r2SCAN gives CaNiGeSi (Cmcm) a permittivity at 633 nm (ε1) of 0.35 and a permittivity at 633 nm (ε2) of 10. r2SCAN gives O 1s core electrons in BaLu<sub>2</sub>O<sub>4</sub> (Pnma) (reference: IrO2, in space group 136) a binding energy from the valence band top of 527.83 eV, a binding energy shift of -2.17 eV, an initial state part of the shift of -3.72 eV and a screening part of the shift of 1.54 eV. HSE06 gives TiRuAl<sub>2</sub> (F-43m) (under biaxial strain of +2.4% in the (001) plane, other dimensions fixed) a computed smallest direct gap of 0.763 eV. r2SCAN predicts that BiAuO<sub>2</sub> (C2/m) has a hole mass (at 13° from the normal to the bc plane) of 1.2 m_e, a hole mass (along b) of 2.0 m_e and a hole mass (at 13° from c) of 8.7 m_e. PBEsol+DMFT predicts that Ni<sub>5</sub>ZnP (P4/mmm) has a largest lasting moment of a d shell in the paramagnet of 0.174 μB and a largest instantaneous moment of a d shell of 0.976 μB. PET-OMat-S (machine-learned potential) predicts that Ti<sub>2</sub>Al<sub>3</sub>Ag<sub>3</sub> (Pm) (remark: doubtful: the cells may differ in a second way, such as a distortion that only some of them made, so their differences needn't come from the stated change) has a bulk modulus of 103 GPa. r²SCAN+U predicts that the (001) surface of CaFe4O6 (Cmcm) (ending in CaO over O, from the bulk band edges) has a surface ionization energy of 2.94 eV. HSE06 predicts that tetragonal Ru<sub>2</sub>Si<sub>3</sub> has a computed least direct gap of 0.87 eV and a computed band gap with spin-orbit coupling of 0.86 eV. When it is measured, the band gap is 0.44 eV (tetragonal, high-temperature phase, above 1200 K, high-temperature resistivity). r²SCAN+rVV10 predicts that Hg<sub>3</sub>CdTe<sub>4</sub> (Pmn2<sub>1</sub>) has a bulk modulus of 42 GPa. r2SCAN gives YSc2ZrAs4 (P2/m) an electrons per atom (filled shells, Y 4d) of 2.1, an electrons per atom (filled shells, Sc 3d) of 1.8, a band centre from the Fermi level (filled shells, Sc 3d) of -2.91 eV, an electrons per atom (filled shells, Zr 4d) of 2.9, an electrons per atom (filled shells, As 4s) of 1.6 and a band centre from the Fermi level (filled shells, As 4s) of -11.27 eV. r2SCAN gives zinc-blende BeTe a vibrational free energy (50 K) of 52 meV/atom, a vibrational free energy (100 K) of 48 meV/atom, a vibrational free energy (200 K) of 34 meV/atom, a vibrational free energy (298 K) of 11 meV/atom, a vibrational free energy (600 K) of -98 meV/atom and a vibrational free energy (1000 K) of -300 meV/atom. r2SCAN predicts that WMo<sub>8</sub> (I4/mmm) has a mean Bader basin volume (W) of 16.8 Å³ and a mean Bader basin volume (Mo) of 15.5 Å³. r2SCAN predicts that ZrTaFeRu (P4mm) has a mean Bader basin volume (Zr) of 13.7 Å³, a mean Bader basin volume (Ta) of 14.4 Å³, a mean Bader basin volume (Fe) of 15.8 Å³ and a mean Bader basin volume (Ru) of 19.9 Å³. r2SCAN gives Ti<sub>3</sub>Zn<sub>2</sub>Sn (Cmmm) a volume of 16.8 Å³/atom. r²SCAN with HSE06 band edges gives a V<sub>Ge</sub> center in LT-TiPtGe (growth conditions most conducive to defect formation) (remark: further charges may be stable) a formation energy with Fermi level in mid gap of 3.14 eV. HSE06 gives a P<sub>O</sub> center in a-WO<sub>3</sub> (average over sites) (remark: this method missed its lab check; a learned potential made the glass; only 1 of 6 sites gave a value) a vertical level above valence band (charge 0 to -1) of 3.28 eV and a vertical level below conduction band (charge 0 to -1) of 0.31 eV.